Simulation summary

At the r2SCAN+rVV10 level, BaB2H6 in R3m shows an electron density of states mass of 4.3 m_e, an effective density of conduction states at 300 K of 2.2e+20 per cm³, a distance to the next conduction band of 1.10 eV, a hole mass of 1.5 m_e, a hole density of states mass of 3.6 m_e and an effective density of valence states at 300 K of 1.7e+20 per cm³.

At the r2SCAN+rVV10 level, BaRhAuBi2 in No. 11 shows a nearest neighbours (Rh–Bi) of 2.67 Å, a nearest neighbours (Au–Bi) of 2.91 Å and a nearest neighbours (Ba–Au) of 3.42 Å.